First-principles data

Calculations on a neutral Al vacancy in tetragonal PtCuAl₄ (space group I422) (24-atom cell) with PBEsol yield a mean outward shift of the defect site's first shell of neighbours of -0.021 Å and a largest shift of a host atom of 0.185 Å. Calculations on tetragonal HfTiNbN₃ (space group I4mm) with LAK yield a density of states within about 0.2 eV of the Fermi level of 0.310 states/eV per atom. Calculations on anduoite (ruthenium diarsenide) with r2SCAN yield a density of 8.24 g/cm³, an energy above competing phases of -139 meV/atom and a cohesive energy of 4.46 eV/atom. Experiment gives it a density of 8.25 g/cm³ (marcasite, from X-ray cell). Calculations on LaB6 (space group Pm-3m) with PBEsol yield a lattice constant a of 4.130 Å, a density of 4.803 g/cm³, a mean distance to the nearest neighbour of 1.847 Å, a shortest distance from B to its first shell of neighbours of 1.649 Å and a longest distance from B to its first shell of neighbours of 1.754 Å. As measured, it has a = 4.17 Å (CaB6 type) and a density of 4.73 g/cm³. Calculations on rhombohedral Cu₃Ge₄ReO₁₂ (space group R-3) (transition: Curie) with r2SCAN linear response, mean field yield a mean-field Curie temperature by linear response of 408 K. Calculations on tetragonal Ni₂Zn₃ (space group I4/mmm) with r2SCAN yield a volume of 12.1 Å³ per atom. Calculations on tetragonal K₂V₂As₂O (space group I4/mmm) with r2SCAN yield a density of 4.01 g/cm³, a cohesive energy of 3.92 eV/atom and a states at Fermi level of 0.35 per eV per atom. Calculations on Li6PBi (space group P-6m2) with PBE0 yield a calculated smallest direct gap of 2.298 eV.